{"compound": "AlAu3", "space_group": "No. 71", "method": "DFT (PBEsol)", "remark": "doubtful: two programs disagree under PBEsol", "refractive index at 193 nm": 1.383}